Calculated properties

When strontium nickel phosphide (SrNi₃P₃) (Pm-3n) is calculated with r2SCAN, the absorption cross section per particle volume (C_abs/V) for a small sphere immersed in water, 400 to 700 nm is 35 μm²/μm³ and the absorption cross section per particle volume (C_abs/V) for a small sphere immersed in water, 700 to 1350 nm is 3.8 μm²/μm³.
When Ho₂Rh₃Sn₅ intermetallic (Cmc2₁) is calculated with r2SCAN, the N(EF) is 0.39 per eV per atom.